Simulation summary

Ba₂MgAg₄Zn₃ [P4̄m2] by r²SCAN -> states at the Fermi level 0.48 per eV per atom
Ba₈Al₁₀O₅(BO₃)₁₂ [P1̄], oxygen self-interstitial (Oᵢ) by r2SCAN with HSE06 band edges -> unpaired electrons (charge +1) 1, unpaired electrons (charge 0) 0.00, unpaired electrons (charge -1) 1, unpaired electrons (charge -2) 0.00
Y₂AgAuTe [P6̄m2], P = 6 GPa by TM -> density of states within about 0.2 eV of the Fermi level 1.016 states/eV per atom
barium triselenide (BaSe₃) [P4̄2₁m] by r2SCAN+rVV10 -> bulk modulus 37 GPa